Computed values

We ran r²SCAN+U on beta-KCeF4 and found that its heat capacity per unit mass at constant volume and 298 K is 0.530 J/(g K).
When Sr3Ta6Si4O26 [P-62m] is calculated with r²SCAN, the heat capacity per unit mass at constant volume and 298 K is 0.374 J/(g K).
When TlNdSe2 [R-3m, No. 166] is calculated with r²SCAN+rVV10, the heat capacity per unit mass at constant volume and 298 K is 0.193 J/(g K).
We ran r²SCAN on α-Bi2O3 [P21/c] and found that its heat capacity per unit mass at constant volume and 298 K is 0.230 J/(g K).
We ran r²SCAN on BaGa2Ge2O8 [P2_1/c, No. 14] and found that its heat capacity per unit mass at constant volume and 298 K is 0.435 J/(g K).
When BaMg2BiSb [P3m1, No. 156] is calculated with r²SCAN+rVV10, the heat capacity per unit mass at constant volume and 298 K is 0.231 J/(g K).
When CrThS3 [Pnma, No. 62] is calculated with r²SCAN, the heat capacity per unit mass at constant volume and 298 K is 0.300 J/(g K).
We ran r²SCAN+rVV10 on CsPt2Se3 [R-3m] and found that its heat capacity per unit mass at constant volume and 298 K is 0.188 J/(g K).
When Mg2CdTeSe2 [Cmc2_1, No. 36] is calculated with r²SCAN+rVV10, the heat capacity per unit mass at constant volume and 298 K is 0.315 J/(g K).
We ran r²SCAN+U on GaCrO3 [C2/c, No. 15] and found that its heat capacity per unit mass at constant volume and 298 K is 0.523 J/(g K).
We ran r²SCAN on K3GdV2O8 [P2_1/m, No. 11] and found that its heat capacity per unit mass at constant volume and 298 K is 0.546 J/(g K).
When SrAgBiSe3 [P2_1/m, No. 11] is calculated with r²SCAN+rVV10, the heat capacity per unit mass at constant volume and 298 K is 0.228 J/(g K).